First-principles data

PET-OMat-S (machine-learned potential) run on orthorhombic Rh2MnY2 [Immm, no. 71] finished: unit cell volume = 202.4 Å³, number of atoms in the cell = 10, volume per atom = 20.24 Å³